Simulation summary

With r²SCAN+rVV10, we obtain for monoclinic CsKNaCl3 (No. 11) a formation energy of -2.2 eV per atom.
Calculations on tetragonal Fe3O2F4 (No. 136) with r²SCAN+U yield a formation energy of -2.2 eV per atom.
With r²SCAN, we obtain for tetragonal Fr2AsOF5 (No. 107) a formation energy of -2.5 eV per atom.
Calculations on monoclinic La12Ir5Pt2 (No. 12) with r²SCAN yield a formation energy of -0.7 eV per atom.
With r²SCAN, we obtain for monoclinic TlCuPSe3 (No. 14) a formation energy of -0.3 eV per atom.
With r²SCAN+rVV10, we obtain for trigonal TiCoNi2Sb4 (No. 156) a formation energy of -0.3 eV per atom.
With optB88-vdW, we obtain for trigonal Ir2Pb3 (No. 164) a formation energy of 0.5 eV per atom.
Calculations on Tl2Sb2OF10 (P2/c) with r²SCAN yield a formation energy of -2.4 eV per atom.
Calculations on rhombohedral La3InS6 (No. 146) with r²SCAN+D3(BJ) (remark: doubtful: it includes the strain energy of another functional's geometry) yield a formation energy of -2.1 eV per atom.
Calculations on Ta4AlC3 MAX phase with PBEsol yield a formation energy of -0.7 eV per atom.
With TM, we obtain for scheelite lanthanum niobate a formation energy of -3.3 eV per atom.
Calculations on Pr5Sn3 (P63/mcm) with r²SCAN yield a formation energy of -0.8 eV per atom.
With r²SCAN+rVV10, we obtain for rhombohedral La6NbO12 (No. 148) a formation energy of -3.5 eV per atom.
With r²SCAN+rVV10, we obtain for cubic rubidium hexafluorocobaltate(III) (Rb3CoF6) (No. 225) a formation energy of -2.8 eV per atom.
Calculations on NiPt4Cu4 (I4/mmm) with r²SCAN yield a formation energy of -0.1 eV per atom.
With r²SCAN, we obtain for Ru2Co8In5Ga (I4/mmm) a formation energy of 0.1 eV per atom.